Calculated properties

* LiYSe2 (space group P4/mmm): PET-MAD-S 1.6 (machine-learned potential) cell volume V (Z = 1) 92.42 Å³
* ordered Hg0.4Zn0.6S0.2Te0.8 (space group R3m): PBEsol cell volume V (hexagonal axes) 858.8 Å³, number of atoms in the cell 30, volume per atom 28.63 Å³
* LiBa4AsSe3 (space group P3m1): r2SCAN cell volume V (9 atoms) 302.0 Å³, volume per atom 33.56 Å³
* SnZnTe2 (space group P6_3mc): AM05 cell volume V 290.3 Å³, number of atoms in the cell 8
* Mg2ZrTi3O10 (space group Cm): HSE06 cell volume V 377.7 Å³, number of formula units Z 2, volume per atom 11.80 Å³
* V2RuN (space group P63/mmc): r2SCAN cell volume V (Z = 2) 88.96 Å³
* UFeB4 (space group Pbam): r2SCAN cell volume V 229.7 Å³, number of atoms in the cell 24, volume per atom 9.570 Å³
* calcium aluminum silicon nitride (CaAlSiN3) (space group Cc): PBE+D3 cell volume V (24 atoms) 279.8 Å³, volume per atom 11.66 Å³
* Cd4PbTe5 (space group R-3m): MACE-MPA-0 (machine-learned potential) cell volume V (hexagonal axes, Z = 3) 905.3 Å³, volume per atom 30.18 Å³
* Al2NP (space group R3m): r2SCAN cell volume V (hexagonal axes) 180.3 Å³, number of atoms in the cell 12, volume per atom 15.02 Å³
* RhPdAs (space group P4/nmm): r2SCAN cell volume V (6 atoms) 93.24 Å³
* BaAg2O2 (space group I4_1/amd): HSE06 cell volume V (20 atoms) 376.8 Å³
* La3Mg4Sb5O21 (space group C2): r2SCAN cell volume V (Z = 4) 1668 Å³, volume per atom 12.64 Å³
* Cu2HfVO4 (space group P4/mmm): PBEsol cell volume V 80.10 Å³, number of atoms in the cell 8
* Zr3Ir (space group I-42m): r²SCAN+rVV10 cell volume V 658.2 Å³, number of atoms in the cell 32
* NbWO5 (space group I4mm): PBE cell volume V 261.7 Å³, number of atoms in the cell 14